At the r2SCAN level, orthorhombic C27 Nb2 Si25 (Imm2) (dopants close together) shows a shortest distance between the two Nb atoms of 2.978 Å.